DFT results

glassy B₀.₆₅Na₀.₃₅O₁.₁₅ by r²SCAN+rVV10 (remark: a learned potential made the glass) → constant-volume specific heat (harmonic approximation, 500 K) 1.22 J g⁻¹ K⁻¹, constant-volume specific heat (harmonic approximation, 600 K) 1.30 J g⁻¹ K⁻¹
glassy Ge₀.₃₂Se₀.₄₄S₀.₂₄ by r²SCAN+rVV10 (remark: a learned potential made the glass) → constant-volume specific heat (harmonic approximation, 100 K) 0.229 J g⁻¹ K⁻¹, constant-volume specific heat (harmonic approximation, 150 K) 0.286 J g⁻¹ K⁻¹, constant-volume specific heat (harmonic approximation, 200 K) 0.318 J g⁻¹ K⁻¹, constant-volume specific heat (harmonic approximation, 250 K) 0.337 J g⁻¹ K⁻¹, constant-volume specific heat (harmonic approximation, 300 K) 0.349 J g⁻¹ K⁻¹, constant-volume specific heat (harmonic approximation, 400 K) 0.362 J g⁻¹ K⁻¹
glassy Sn₀.₆₉Ga₀.₃₁O₁.₈₄₅ by r²SCAN+rVV10 (remark: a learned potential made the glass) → constant-volume specific heat (harmonic approximation, 100 K) 0.163 J g⁻¹ K⁻¹, constant-volume specific heat (harmonic approximation, 150 K) 0.246 J g⁻¹ K⁻¹, constant-volume specific heat (harmonic approximation, 200 K) 0.312 J g⁻¹ K⁻¹, constant-volume specific heat (harmonic approximation, 250 K) 0.361 J g⁻¹ K⁻¹, constant-volume specific heat (harmonic approximation, 300 K) 0.398 J g⁻¹ K⁻¹, constant-volume specific heat (harmonic approximation, 400 K) 0.446 J g⁻¹ K⁻¹
glassy Hf₀.₆₅La₀.₁₉Ti₀.₁₆O₁.₉₀₅ by r²SCAN+rVV10 (remark: a learned potential made the glass) → constant-volume specific heat (harmonic approximation, 500 K) 0.361 J g⁻¹ K⁻¹, constant-volume specific heat (harmonic approximation, 600 K) 0.373 J g⁻¹ K⁻¹
glassy In₀.₇Ge₀.₃O₁.₆₅ by r²SCAN+rVV10 (remark: a learned potential made the glass) → constant-volume specific heat (harmonic approximation, 500 K) 0.460 J g⁻¹ K⁻¹, constant-volume specific heat (harmonic approximation, 600 K) 0.475 J g⁻¹ K⁻¹
glassy In₀.₁₁Te₀.₈₉ by r²SCAN+rVV10 (remark: a learned potential made the glass) → constant-volume specific heat (harmonic approximation, 500 K) 0.196 J g⁻¹ K⁻¹, constant-volume specific heat (harmonic approximation, 600 K) 0.197 J g⁻¹ K⁻¹
amorphous Co78P16Fe6 by r²SCAN (remark: a learned potential made the glass) → constant-volume specific heat (harmonic approximation, 100 K) 0.235 J g⁻¹ K⁻¹, constant-volume specific heat (harmonic approximation, 150 K) 0.324 J g⁻¹ K⁻¹, constant-volume specific heat (harmonic approximation, 200 K) 0.372 J g⁻¹ K⁻¹, constant-volume specific heat (harmonic approximation, 250 K) 0.399 J g⁻¹ K⁻¹, constant-volume specific heat (harmonic approximation, 300 K) 0.416 J g⁻¹ K⁻¹, constant-volume specific heat (harmonic approximation, 400 K) 0.434 J g⁻¹ K⁻¹
glassy Si₀.₀₉C₀.₆O₀.₀₈H₀.₂₃ (mass density 2.259 g cm⁻³) by r²SCAN+rVV10 (remark: a learned potential made the glass) → constant-volume specific heat (harmonic approximation, 500 K) 1.31 J g⁻¹ K⁻¹, constant-volume specific heat (harmonic approximation, 600 K) 1.47 J g⁻¹ K⁻¹
amorphous In78Zn22 oxide by r²SCAN+rVV10 (remark: a learned potential made the glass) → constant-volume specific heat (harmonic approximation, 500 K) 0.433 J g⁻¹ K⁻¹, constant-volume specific heat (harmonic approximation, 600 K) 0.444 J g⁻¹ K⁻¹
non-crystalline Fe₀.₆₅Co₀.₁₇Nb₀.₁₃Zr₀.₀₅ by r²SCAN (remark: a learned potential made the glass; some cells are partly ordered) → constant-volume specific heat (harmonic approximation, 100 K) 0.229 J g⁻¹ K⁻¹, constant-volume specific heat (harmonic approximation, 150 K) 0.302 J g⁻¹ K⁻¹, constant-volume specific heat (harmonic approximation, 200 K) 0.338 J g⁻¹ K⁻¹, constant-volume specific heat (harmonic approximation, 250 K) 0.357 J g⁻¹ K⁻¹, constant-volume specific heat (harmonic approximation, 300 K) 0.368 J g⁻¹ K⁻¹, constant-volume specific heat (harmonic approximation, 400 K) 0.380 J g⁻¹ K⁻¹
amorphous Fe62Co26Zr12 by r²SCAN (remark: a learned potential made the glass; some cells are partly ordered) → constant-volume specific heat (harmonic approximation, 100 K) 0.235 J g⁻¹ K⁻¹, constant-volume specific heat (harmonic approximation, 150 K) 0.311 J g⁻¹ K⁻¹, constant-volume specific heat (harmonic approximation, 200 K) 0.348 J g⁻¹ K⁻¹, constant-volume specific heat (harmonic approximation, 250 K) 0.368 J g⁻¹ K⁻¹, constant-volume specific heat (harmonic approximation, 300 K) 0.380 J g⁻¹ K⁻¹, constant-volume specific heat (harmonic approximation, 400 K) 0.393 J g⁻¹ K⁻¹
glassy SiYAlOxNy (Si:Y:Al = 70:24:6, O:N = 50:50) by r²SCAN+rVV10 (remark: a learned potential made the glass) → constant-volume specific heat (harmonic approximation, 100 K) 0.197 J g⁻¹ K⁻¹, constant-volume specific heat (harmonic approximation, 150 K) 0.321 J g⁻¹ K⁻¹, constant-volume specific heat (harmonic approximation, 200 K) 0.428 J g⁻¹ K⁻¹, constant-volume specific heat (harmonic approximation, 250 K) 0.517 J g⁻¹ K⁻¹, constant-volume specific heat (harmonic approximation, 300 K) 0.591 J g⁻¹ K⁻¹, constant-volume specific heat (harmonic approximation, 400 K) 0.699 J g⁻¹ K⁻¹
non-crystalline Zr₀.₅₁Ca₀.₂₈Ti₀.₁₆P₀.₀₅ by r²SCAN (remark: a learned potential made the glass; the alloy has partly unmixed) → constant-volume specific heat (harmonic approximation, 500 K) 0.366 J g⁻¹ K⁻¹, constant-volume specific heat (harmonic approximation, 600 K) 0.368 J g⁻¹ K⁻¹
non-crystalline Fe₀.₆₉Ti₀.₁₄P₀.₁₇ by r²SCAN (remark: a learned potential made the glass; some cells are partly ordered) → constant-volume specific heat (harmonic approximation, 500 K) 0.476 J g⁻¹ K⁻¹, constant-volume specific heat (harmonic approximation, 600 K) 0.481 J g⁻¹ K⁻¹
glassy Ta₀.₃₁Te₀.₆₉O₂.₁₅₅ by r²SCAN+rVV10 (remark: a learned potential made the glass) → constant-volume specific heat (harmonic approximation, 500 K) 0.394 J g⁻¹ K⁻¹, constant-volume specific heat (harmonic approximation, 600 K) 0.407 J g⁻¹ K⁻¹
glassy Sn₀.₆₇Al₀.₃₃O₁.₈₃₅ by r²SCAN+rVV10 (remark: a learned potential made the glass) → constant-volume specific heat (harmonic approximation, 500 K) 0.525 J g⁻¹ K⁻¹, constant-volume specific heat (harmonic approximation, 600 K) 0.546 J g⁻¹ K⁻¹
glassy Al₀.₅₃Si₀.₄₇O₁.₇₃₅ by r²SCAN+rVV10 (remark: a learned potential made the glass) → constant-volume specific heat (harmonic approximation, 500 K) 0.993 J g⁻¹ K⁻¹, constant-volume specific heat (harmonic approximation, 600 K) 1.05 J g⁻¹ K⁻¹
amorphous Fe68B25Sc7 by r²SCAN (remark: a learned potential made the glass) → constant-volume specific heat (harmonic approximation, 500 K) 0.532 J g⁻¹ K⁻¹, constant-volume specific heat (harmonic approximation, 600 K) 0.543 J g⁻¹ K⁻¹
glassy Si₀.₆₃Al₀.₃₇O₁.₈₁₅ by r²SCAN+rVV10 (remark: a learned potential made the glass) → constant-volume specific heat (harmonic approximation, 100 K) 0.263 J g⁻¹ K⁻¹, constant-volume specific heat (harmonic approximation, 150 K) 0.420 J g⁻¹ K⁻¹, constant-volume specific heat (harmonic approximation, 200 K) 0.553 J g⁻¹ K⁻¹, constant-volume specific heat (harmonic approximation, 250 K) 0.664 J g⁻¹ K⁻¹, constant-volume specific heat (harmonic approximation, 300 K) 0.756 J g⁻¹ K⁻¹, constant-volume specific heat (harmonic approximation, 400 K) 0.894 J g⁻¹ K⁻¹
glassy Sn₀.₁₁As₀.₁₄Te₀.₇₅ by r²SCAN+rVV10 (remark: a learned potential made the glass) → constant-volume specific heat (harmonic approximation, 100 K) 0.175 J g⁻¹ K⁻¹, constant-volume specific heat (harmonic approximation, 150 K) 0.192 J g⁻¹ K⁻¹, constant-volume specific heat (harmonic approximation, 200 K) 0.199 J g⁻¹ K⁻¹, constant-volume specific heat (harmonic approximation, 250 K) 0.202 J g⁻¹ K⁻¹, constant-volume specific heat (harmonic approximation, 300 K) 0.204 J g⁻¹ K⁻¹, constant-volume specific heat (harmonic approximation, 400 K) 0.206 J g⁻¹ K⁻¹
glassy LaZrOxNy (La:Zr = 50:50, O:N = 75:25) by r²SCAN+rVV10 (remark: a learned potential made the glass) → constant-volume specific heat (harmonic approximation, 100 K) 0.171 J g⁻¹ K⁻¹, constant-volume specific heat (harmonic approximation, 150 K) 0.249 J g⁻¹ K⁻¹, constant-volume specific heat (harmonic approximation, 200 K) 0.305 J g⁻¹ K⁻¹, constant-volume specific heat (harmonic approximation, 250 K) 0.343 J g⁻¹ K⁻¹, constant-volume specific heat (harmonic approximation, 300 K) 0.370 J g⁻¹ K⁻¹, constant-volume specific heat (harmonic approximation, 400 K) 0.403 J g⁻¹ K⁻¹
glassy As₀.₀₈Se₀.₈₇S₀.₀₅ by r²SCAN+rVV10 (remark: a learned potential made the glass) → constant-volume specific heat (harmonic approximation, 100 K) 0.234 J g⁻¹ K⁻¹, constant-volume specific heat (harmonic approximation, 150 K) 0.274 J g⁻¹ K⁻¹, constant-volume specific heat (harmonic approximation, 200 K) 0.294 J g⁻¹ K⁻¹, constant-volume specific heat (harmonic approximation, 250 K) 0.305 J g⁻¹ K⁻¹, constant-volume specific heat (harmonic approximation, 300 K) 0.311 J g⁻¹ K⁻¹, constant-volume specific heat (harmonic approximation, 400 K) 0.318 J g⁻¹ K⁻¹
amorphous Al39Si31Hf21Zr9 oxynitride with 50% N by r²SCAN+rVV10 (remark: a learned potential made the glass) → constant-volume specific heat (harmonic approximation, 100 K) 0.149 J g⁻¹ K⁻¹, constant-volume specific heat (harmonic approximation, 150 K) 0.246 J g⁻¹ K⁻¹, constant-volume specific heat (harmonic approximation, 200 K) 0.331 J g⁻¹ K⁻¹, constant-volume specific heat (harmonic approximation, 250 K) 0.401 J g⁻¹ K⁻¹, constant-volume specific heat (harmonic approximation, 300 K) 0.457 J g⁻¹ K⁻¹, constant-volume specific heat (harmonic approximation, 400 K) 0.535 J g⁻¹ K⁻¹
glassy C–H (52 at.% C and 48 at.% H, mass density 1.716 g cm⁻³) by r²SCAN+rVV10 (remark: a learned potential made the glass) → constant-volume specific heat (harmonic approximation, 500 K) 1.81 J g⁻¹ K⁻¹, constant-volume specific heat (harmonic approximation, 600 K) 2.09 J g⁻¹ K⁻¹
glassy Sn₀.₄₁Zn₀.₃₄Ga₀.₂₅O₁.₅₃₅ by r²SCAN+rVV10 (remark: a learned potential made the glass) → constant-volume specific heat (harmonic approximation, 100 K) 0.186 J g⁻¹ K⁻¹, constant-volume specific heat (harmonic approximation, 150 K) 0.274 J g⁻¹ K⁻¹, constant-volume specific heat (harmonic approximation, 200 K) 0.341 J g⁻¹ K⁻¹, constant-volume specific heat (harmonic approximation, 250 K) 0.392 J g⁻¹ K⁻¹, constant-volume specific heat (harmonic approximation, 300 K) 0.429 J g⁻¹ K⁻¹, constant-volume specific heat (harmonic approximation, 400 K) 0.476 J g⁻¹ K⁻¹
glassy HfAlOxNy (Hf:Al = 57:43, O:N = 50:50) by r²SCAN+rVV10 (remark: a learned potential made the glass) → constant-volume specific heat (harmonic approximation, 500 K) 0.389 J g⁻¹ K⁻¹, constant-volume specific heat (harmonic approximation, 600 K) 0.405 J g⁻¹ K⁻¹
non-crystalline Fe₀.₇₉Si₀.₀₉B₀.₁₂ by r²SCAN (remark: a learned potential made the glass) → constant-volume specific heat (harmonic approximation, 500 K) 0.494 J g⁻¹ K⁻¹, constant-volume specific heat (harmonic approximation, 600 K) 0.502 J g⁻¹ K⁻¹
glassy Si₀.₈₆Ge₀.₁₄O₂ by r²SCAN+rVV10 (remark: a learned potential made the glass) → constant-volume specific heat (harmonic approximation, 500 K) 0.890 J g⁻¹ K⁻¹, constant-volume specific heat (harmonic approximation, 600 K) 0.948 J g⁻¹ K⁻¹
glassy Pb₀.₅Zr₀.₅O₁.₅ by r²SCAN+rVV10 (remark: a learned potential made the glass) → constant-volume specific heat (harmonic approximation, 100 K) 0.148 J g⁻¹ K⁻¹, constant-volume specific heat (harmonic approximation, 150 K) 0.204 J g⁻¹ K⁻¹, constant-volume specific heat (harmonic approximation, 200 K) 0.245 J g⁻¹ K⁻¹, constant-volume specific heat (harmonic approximation, 250 K) 0.274 J g⁻¹ K⁻¹, constant-volume specific heat (harmonic approximation, 300 K) 0.294 J g⁻¹ K⁻¹, constant-volume specific heat (harmonic approximation, 400 K) 0.319 J g⁻¹ K⁻¹
amorphous As47Ge9Te44 by r²SCAN+rVV10 (remark: a learned potential made the glass) → constant-volume specific heat (harmonic approximation, 500 K) 0.251 J g⁻¹ K⁻¹, constant-volume specific heat (harmonic approximation, 600 K) 0.252 J g⁻¹ K⁻¹
glassy TeO₂–Li₂O (80 mol% TeO₂, 20 mol% Li₂O) by r²SCAN+rVV10 (remark: a learned potential made the glass) → constant-volume specific heat (harmonic approximation, 100 K) 0.205 J g⁻¹ K⁻¹, constant-volume specific heat (harmonic approximation, 150 K) 0.289 J g⁻¹ K⁻¹, constant-volume specific heat (harmonic approximation, 200 K) 0.353 J g⁻¹ K⁻¹, constant-volume specific heat (harmonic approximation, 250 K) 0.400 J g⁻¹ K⁻¹, constant-volume specific heat (harmonic approximation, 300 K) 0.435 J g⁻¹ K⁻¹, constant-volume specific heat (harmonic approximation, 400 K) 0.479 J g⁻¹ K⁻¹
amorphous In46Zn35Sn19 oxide by r²SCAN+rVV10 (remark: a learned potential made the glass) → constant-volume specific heat (harmonic approximation, 100 K) 0.181 J g⁻¹ K⁻¹, constant-volume specific heat (harmonic approximation, 150 K) 0.260 J g⁻¹ K⁻¹, constant-volume specific heat (harmonic approximation, 200 K) 0.321 J g⁻¹ K⁻¹, constant-volume specific heat (harmonic approximation, 250 K) 0.364 J g⁻¹ K⁻¹, constant-volume specific heat (harmonic approximation, 300 K) 0.395 J g⁻¹ K⁻¹, constant-volume specific heat (harmonic approximation, 400 K) 0.434 J g⁻¹ K⁻¹